Computed values

With r2SCAN+rVV10 shifted to the HSE06 gap, we obtain for Cd2P2Se6 (cadmium phosphorus triselenide) (R-3, no. 148) a calculated optical absorption onset relative to E_g of 0.62 eV, a direct optical absorption onset E_onset at 10 μm⁻¹ of 3.18 eV, an α_dir(589 nm) of 0.00 per μm and an ideal solar cell efficiency η (thickness L = 0.5 μm, direct absorption) of 7.0 %. Calculations on HgCd2S3 (Cmc2_1, no. 36) with DD-r2SCANH yield a calculated band-gap energy of 1.93 eV. With r2SCAN with spin–orbit coupling, we obtain for MgHfN2 (R-3m) an intrinsic Seebeck coefficient at 900 K with DOS scattering of -732 μV/K. With DFT-r2SCAN, we obtain for Sc4Pd3Al (P4/mmm) a K_0 of 106 GPa.